Calculated properties

According to r²SCAN, Mn2RhCu3 (space group P4/mmm, #123) has a magnetic moment of 0.28 μB per formula unit. According to r²SCAN+U, Ba2VO4 (space group I4/mmm) has a magnetic moment of 0.00 μB per formula unit.